Computed values

Formula	Space group	Functional	KR (300 K, r2SCAN+U) [GPa]
triclinic NiAsO₃	P1	r2SCAN+U, Reuss's bound at 300 K	84.9